DFT results

At the r2SCAN+rVV10 level, tetragonal ordered Cs0.8K0.2I (space group I4/mmm) shows a hole mass (in the ab plane) of 4.3 m_e and a hole mass (along c) of 3.6 m_e.
At the r2SCAN+rVV10 level, Rb8O3Cl2 (space group C2/m) shows a hole mass (along c) of 5.9 m_e and a hole mass (along b) of 13 m_e.
At the r2SCAN+rVV10 level, Cs2Rb3H5 (space group C2/m) shows a hole mass (at 17° from c) of 0.89 m_e, a hole mass (at 17° from the normal to the bc plane) of 1.4 m_e and a hole mass (along b) of 2.9 m_e.
According to r2SCAN+rVV10, monoclinic LuTlGeS3 (space group P21/m) has a hole mass (along b) of 0.32 m_e, a hole mass (at 6° from a) of 0.54 m_e and a hole mass (at 6° from the normal to the ab plane) of 1.1 m_e.
According to r2SCAN+rVV10, monoclinic H2Cl4 (space group Cm) has a hole mass (along b) of 1.3 m_e and a hole mass (at 2° from a) of 30 m_e.
According to r2SCAN+rVV10, monoclinic VOF3 (space group P21/c) has a hole mass (at 12° from the normal to the ab plane) of 8.0 m_e, a hole mass (at 12° from a) of 15 m_e and a hole mass (along b) of 20 m_e.
According to r²SCAN, orthorhombic Na2B2S5 (space group Pnma) has a hole mass (along b) of 1.5 m_e and a hole mass (along c) of 4.0 m_e.
According to r2SCAN+U, V2O3 (space group C2/c) has a hole mass (at 12° from the normal to the bc plane) of 2.4 m_e, a hole mass (along b) of 11 m_e and a hole mass (at 12° from c) of 11 m_e.
At the r²SCAN level, tetragonal ordered Mg0.4Cd0.2Zn0.4S (space group I-4m2) shows a hole mass (in the ab plane) of 1.3 m_e and a hole mass (along c) of 1.8 m_e.
According to r2SCAN+U, hexagonal Cr3Sr5O12Cl (space group P63) has a hole mass (in the ab plane) of 38 m_e.
According to r2SCAN+rVV10, triclinic C6H12FeN8O8 (space group P-1) has a hole mass (along b) of 1.0 m_e and a hole mass (at 7° from the normal to the bc plane) of 21 m_e.
At the r2SCAN+rVV10 level, rhombohedral YTlNa2Br6 (space group R3) shows a hole mass (in the ab plane) of 2.8 m_e and a hole mass (along c) of 12 m_e.